DFT results

Hf7Te (Fm-3m) was studied in r2SCAN, where its magnetization M equals 0.0 μB/atom. In the lab, KNbO3 (Amm2) shows a refractive index of 2.17 (single crystal, at 633 nm, along c). In the lab, KNbO3 (perovskite, Amm2) shows a refractive index of 2.33 (single crystal, at 514 nm, in the basal plane, 298 K). Within r2SCAN, tetragonal perovskite potassium metaniobate is found to have an ordinary refractive index of 2.324 and a refractive index for light polarized along the c axis of 2.103. Within r2SCAN+rVV10 with HSE06 band edges, N on Te's site in Zn2TeSe (R3m) is found to have a (0/1−) charge transition level above the VBM of 0.06 eV and a (0/1−) charge transition level below the CBM of 1.48 eV. Rb4PoO4 (P-1) was studied in r2SCAN, where its formation energy per atom equals -1.4 eV atom⁻¹. Within r2SCAN with HSE06 band edges, a Cu_Hf center in Cu2HfTe2S (C2/m) (optimal growth conditions for forming the defect) (remark: further charges may be stable) is found to have an energy of formation for net charge 0 with the electron chemical potential at the VBM of 1.65 eV, an energy of formation for net charge -1 with the electron chemical potential at the VBM of 1.66 eV, an energy of formation for net charge -2 with the electron chemical potential at the VBM of 1.82 eV and an energy of formation for net charge -3 with the electron chemical potential at the VBM of 2.51 eV. a Pd7Au3(1 1 0) slab (C2/m) (7.6 Å slab) was studied in EAM (force field), where its surface formation energy equals 1.6 J/m2. Within r2SCAN+rVV10 shifted to the HSE06 gap, Cs2NiFeS4 (Fddd) is found to have a static refractive index n(0) of 2.49, a high-frequency dielectric constant of 6.21, a n at 589 nm of 2.53, a birefringence Δn at long wavelengths of 0.713, an optical birefringence at 589 nm of 0.397 and a photon energy at which the direct absorption coefficient reaches 1 μm⁻¹ of 1.65 eV. Within PBEsol, Cs2K2BeBi2 (R3m) is found to have a formation energy per atom of -0.3 eV atom⁻¹. Within r2SCAN+rVV10, CsCl-type TiRe(100)/cubic RuGe(100) (remark: this method failed a lab check: work of separation) is found to have a work of separation of 4.60 J/m2. Within r2SCAN+rVV10, body-centered cubic Ta(110)/hexagonal PdTe(10-10) is found to have a work of separation of 3.41 J/m2, a shortest nearest-neighbor distance across the interface of 2.65 Å and a work function of Ta minus that of PdTe of -0.0601 eV. CsLaCdCl6 (P312) was studied in r2SCAN, where its formation energy per atom equals -2.2 eV atom⁻¹. Within GW (G0W0 from PBE), mercury difluoride (Fm-3m) is found to have a calculated energy band gap of 2.6 eV. Ag2HgSiSe3Te (Cm) was studied in r2SCAN, where its formation energy per atom equals -0.3 eV atom⁻¹. TiNbTa8Mo2 (P-1) was studied in PBEsol, where its DOS near EF (about ±0.4 eV) equals 1.115 states/eV per atom, its isotropic shear modulus μ (Hill approximation) equals 65.90 GPa, its isotropic Young's modulus in the Voigt–Reuss–Hill (VRH) scheme equals 178.6 GPa, its ω_max(Γ) of the simulation cell equals 225.3 cm^-1, its ΔE_mix vs. C2/m NbTa4Mo and C2/m TiTa4Mo equals 1.332 meV atom⁻¹ and its ν (Hill average) equals 0.355. A F_i center in Ba(AsF6)F (P-1) was studied in r2SCAN with HSE06 band edges, where its zero-phonon energy for electron capture at a centre of charge 0 equals 4.19 eV, its reorganization energy for electron capture by the q = 0 defect equals 2.02 eV, its mean phonon energy Eph for capture of an electron by the 0 charge state equals 48 meV, its lower bound to the Huang-Rhys S factor for electron capture at a centre in charge state 0 equals 41.8, its classical nonradiative multiphonon (NMP) barrier for electron capture in charge state 0 equals 0.59 eV and its peak emission energy Eem for electron capture at charge 0 (if radiative) equals 2.17 eV. LiCo2Ge (Fm-3m) was studied in r2SCAN, where its ε2^inter(3 eV) equals 9.4 and its ε2^inter(5 eV) equals 5.1. Within r2SCAN, Li6Cd3In (P2_1/m) is found to have a mean atomic volume of 18 Å^3/atom. the β-Al0.25In0.25Ga1.5O3/β-In0.5Al0.5GaO3 heterojunction grown on β-In0.5Al0.5GaO3(−201) was studied in a dielectric-dependent hybrid + spin-orbit coupling, where its conduction band offset of β-In0.5Al0.5GaO3 with respect to β-Al0.25In0.25Ga1.5O3 equals 0.124 eV, its calculated Eg(β-Al0.25In0.25Ga1.5O3) equals 4.79 eV and its calculated Eg(β-In0.5Al0.5GaO3) equals 4.69 eV. Pt6Cu5As (Immm) was studied in r2SCAN, where its modulus of elasticity in shear equals 60.2 GPa, its E-modulus equals 165 GPa, its Poisson's coefficient ν equals 0.37, its ρ_calc equals 15.7 g/cm^3, its hydrostatic bulk modulus equals 207 GPa and its Ranganathan–Ostoja-Starzewski anisotropy index equals 0.82. VIr3 (P6_3/mmc) was studied in r2SCAN, where its stiffness matrix element C11 equals 651 GPa, its stiffness matrix element C12 equals 201 GPa, its stiffness matrix element C13 equals 188 GPa, its stiffness matrix element C33 equals 695 GPa and its stiffness matrix element C44 equals 167 GPa. Within HSE06, Hf2N2S (Immm) is found to have a calculated energy band gap of 3.2 eV. Sr6In2NF (Fm-3m) was studied in r2SCAN+rVV10, where its bulk modulus equals 36 GPa. HfZrNb2 (Cmm2) was studied in r2SCAN, where its Hf 5d electron count per atom (filled states) equals 3.0, its band center ε_5d − EF of occupied Hf states equals -1.40 eV, its Zr 4d electron count per atom (filled states) equals 3.1, its band center ε_4d − EF of occupied Zr states equals -1.31 eV, its Nb 4d electron count per atom (filled states) equals 4.3 and its band center ε_4d − EF of occupied Nb states equals -1.63 eV. Within r2SCAN, LiPa2O5 (C2/c) is found to have an unscreened plasma frequency of 0.41 eV, a square root of the mean-square Fermi velocity of 0.59 ×10⁵ m/s, a ρ0 × λ of 182 ×10⁻¹⁶ Ω m², a plasma frequency along the direction where it is lowest of 0.25 eV, a max. plasma freq. of 0.57 eV and a resistivity–mean free path product along the best axis of 103 ×10⁻¹⁶ Ω m².